Calculated properties

Formula	Symmetry	Case	Functional	Remark	Result
Ag₂BiScS₄	P2/m, No. 10	electrons as charge carriers	r2SCAN with spin–orbit coupling	The undoped crystal's own electrons and holes change the coefficient by 10 μV/K or more up to 10¹⁸ per cm³ at 900 K, and the second set's often at heavier doping and lower temperature too. Those values hang on the gap, and on giving electrons and holes the same relaxation time. r2SCAN usually makes a gap too narrow. HSE06 gives these bands a gap of 1.15 eV	maximum PF/τ at room temperature with a Seebeck coefficient of at least 100 μV/K in magnitude 20 ×10¹⁰ W/(m K² s)
ScPt₃Zn₂	P-3m1, No. 164	-	DFT-r2SCAN	-	EFG Vzz (Sc) -0.23 ×10²¹ V/m²; ηQ(Sc) 0.00; Sc quadrupolar coupling constant CQ (absolute value) 1.23 MHz; position of the highest-frequency peak in the scandium NQR spectrum 0.264 MHz